DFT (r2SCAN) predicts that MnPt6In (space group P4/mmm) has a net magnetic moment of 4.54 μB/formula unit. BLYP predicts that FeGe2 (space group I4/mcm) (remark: in its own antiferromagnetic order) has a net moment per formula unit of 0.00 μB. DFT (r2SCAN) predicts that NaSrTaSiO6 (space group F-43m) has a total magnetic moment per formula unit of 0.00 Bohr magnetons. DFT (r2SCAN) predicts that CsCd13 (space group Fm-3c) has a total spin moment of 0.00 μB per formula unit. DFT (r2SCAN) predicts that Pt8Pb (space group I4/mmm) has a magnetic moment of 0.00 μB/formula unit. r2SCAN+rVV10 gives BeSiAsP (space group Cc) a total magnetic moment of 0.00 μB per formula unit. DFT (r2SCAN) gives Li5Cu3Hf2Ti2O12 (space group C2) a magnetic moment of 0.00 μB per formula unit. DFT-PBE gives Na2MnNiO4 (space group I-4m2) (remark: another spin order may be lower) a total spin moment of 3.23 μB/formula unit. r2SCANh gives TiO2 (space group I-42d) a net moment of 0.00 μB/formula unit. r2SCAN+rVV10 gives CuTaMo2S6 (space group P63/mcm) a total spin moment of 0.00 μB per formula unit. DFT (r2SCAN) gives La2TiO4 (space group I4/mmm) a total magnetic moment of 0.00 μB per formula unit. DFT-PBEsol gives U2Ni9Al (space group Immm) (remark: the magnetic order is undecided) a magnetic moment per formula unit of 0.00 μB. DFT (r2SCAN) gives YNb3N6 (space group Cm) a magnetic moment of 0.00 μB per formula unit. r2SCAN+rVV10 predicts that Sb2O3 (antimony sesquioxide) (space group Cmc21) has a magnetic moment of 0.00 μB per formula unit. DFT (r2SCAN) gives SrHF (strontium hydride fluoride) (space group P4/nmm) a total magnetic moment per formula unit of 0.00 μB. RPBE predicts that ScBi2FeO6 (space group R3) (remark: another spin order may be lower) has a total magnetic moment of 5.0 μB/formula unit. DFT-PBEsol predicts that FePtNi2 (space group Cmmm) (remark: another spin order may be lower) has a total magnetic moment per formula unit of 4.41 Bohr magnetons. HSEsol gives Gd2AgPtAl8Ge4 (space group C2/m) (remark: another spin order may be lower) a total magnetic moment per formula unit of 14.18 μB. DFT-PBEsol gives CoIrNiAl (space group Pmmm) (remark: another spin order may be lower) a net magnetic moment of 1.45 μB per formula unit. DFT (r2SCAN) predicts that KSrPuF6 (space group P-31c) has a magnetic moment of 5.00 μB per formula unit. DFT-PBEsol predicts that Ba2LaFeO6 (space group Fm-3m) (remark: not the ground state) has a magnetic moment per formula unit of 3.0 μB. DFT (r2SCAN) gives LaGaO (space group Cmcm) a magnetic moment of 0.00 μB/formula unit. DFT (r2SCAN) predicts that La6Sn3O2 (space group Cmmm) (remark: the magnetic order is undecided) has a total magnetic moment of 2.91 μB/formula unit. HSEsol gives K2BaSbH (space group P4/mbm) a net magnetic moment of 0.00 μB/formula unit. DFT (r2SCAN) predicts that Ba8Ag2Al (space group Cm) has a magnetic moment of 0.52 μB/formula unit. DFT (LDA) gives Cu6MnO8 (space group Fm-3m) a net magnetic moment of 2.04 μB per formula unit. DFT (LDA) gives Fe6Ga2B (space group P-62m) a magnetic moment of 12.28 μB per formula unit. DFT (r2SCAN) predicts that Li2RuZnP2 (space group P4/nmm) has a total magnetic moment of 0.00 μB per formula unit. r2SCAN+U+rVV10 predicts that KTl3V2Cl9 (space group C2/m) has a total spin moment of 0.00 μB per formula unit. DFT (r2SCAN) predicts that Cr2Ni2AgAu3 (space group Fmmm) (remark: another spin order may be lower) has a net magnetic moment of 8.52 μB/formula unit. DFT-PBE gives Mg2In5Bi (space group P4/mmm) a total magnetic moment per formula unit of 0.00 Bohr magnetons. DFT (r2SCAN) gives VMn5Ga2 (space group I4/mmm) a total magnetic moment per formula unit of 8.01 Bohr magnetons.